Calculated properties

PET-OMat-S (machine-learned potential) predicts that BaEuV₂O₆ (space group P4/mmm) has a conventional cell volume (Z = 1) of 124.4 Å³.
DFT (r2SCAN) predicts that cubic tetranickel nitride has a volume of the unit cell of 50.60 Å³, a number of atoms in the cell of 5 and a volume per atom of 10.12 Å³.
DFT (r2SCAN) gives AgCd2AlS4 (space group Ama2) a unit cell volume (Z = 4) of 746.5 Å³ and a volume per atom of 23.33 Å³.
PET-OMat-S (machine-learned potential) predicts that Sr2CrMoO6 (space group Fm-3m) has a unit-cell volume (Z = 4) of 502.2 Å³.
DFT (r2SCAN) predicts that Y3Ru2Cu (space group P4/mmm) has a unit-cell volume of 120.1 Å³, a number of formula units Z of 1 and a volume per atom of 20.02 Å³.
DFT-PBEsol gives YAgSSe (space group P2₁) a conventional cell volume of 177.7 Å³ and a number of atoms in the cell of 8.
r2SCAN+rVV10 predicts that CdMnSn (space group P4/nmm) (remark: not the ground state) has a volume of the conventional unit cell (Z = 2) of 127.1 Å³.
DFT (r2SCAN) predicts that HgCd₂O₃ (space group R3̄m) has a unit-cell volume (hexagonal axes, 18 atoms) of 271.6 Å³.